Calculated properties

C16H14N4O3S (P-1, triclinic) / r²SCAN+rVV10 / cell volume (Z = 2) 730.4 Å³
rock-salt ScBi / r²SCAN / volume of the unit cell (Z = 4) 217.2 Å³
Mn2FePb (P4/mmm) / HSE (remark: doubtful) / unit cell volume 73.69 Å³ / number of atoms in the cell 4 / volume per atom 18.42 Å³
TiNb4Mo3 (Pmmm) / r²SCAN / volume of the unit cell 134.6 Å³ / number of atoms in the cell 8 / volume per atom 16.83 Å³
Al5 In1 N8 Y2 (R-3m, rhombohedral) / PET-OMAD-S+D3(BJ) (machine-learned potential) / unit cell volume (hexagonal axes, 48 atoms) 482.4 Å³
monoclinic HfO2 (P21/c, monoclinic) / WC / cell volume V (12 atoms) 136.5 Å³
Ga1 In1 S2 (C2/c, monoclinic) / GGA-PBEsol / unit cell volume (16 atoms) 372.3 Å³
Hf1 O8 Si2 Sn1 (I-4m2, tetragonal) / GGA-PBEsol / volume of the conventional unit cell 257.3 Å³ / number of atoms in the cell 24
Mg2 O6 Sn1 Zr1 (R3, rhombohedral) / rigid-ion Morse (force field) / conventional cell volume (hexagonal axes, 30 atoms) 344.4 Å³
YZrFe4 (F-43m) / r²SCAN / volume of the conventional unit cell 378.0 Å³ / number of atoms in the cell 24
CaTiSiO5 (C2/c) / rigid-ion Morse (force field) / cell volume 374.0 Å³ / number of atoms in the cell 32
Ag2 Al4 La3 (C2/m, monoclinic) / r²SCAN / unit cell volume (Z = 2) 439.6 Å³
YLuO3 (P3m1) / CHGNet 0.3.0 (machine-learned potential) / unit cell volume (5 atoms) 66.44 Å³
InAlO3 (R3c) / GGA-PBEsol / unit cell volume (hexagonal axes) 306.1 Å³ / number of formula units Z 6
Al1 Pt7 (Fm-3m, cubic) / r²SCAN+rVV10 / volume of the conventional unit cell (32 atoms) 479.5 Å³
hexagonal close-packed Lu / CHGNet 0.3.0 (machine-learned potential) / cell volume V 59.70 Å³ / number of atoms in the cell 2